r2SCAN predicts that orthorhombic W$_{14}$VNb [Cmmm, no. 65] has a V quadrupolar coupling magnitude of 1.29 MHz and a highest nuclear quadrupole resonance frequency of vanadium of 0.268 MHz.
r2SCAN gives orthorhombic AgPdHf [Cmcm, no. 63] a Pd quadrupolar coupling magnitude of 117 MHz, a highest nuclear quadrupole resonance frequency of palladium of 34.5 MHz, an Ag-site V$_{zz}$ of -4.33 ×10²¹ V/m² and an electric field gradient asymmetry η at the silver nucleus of 0.22.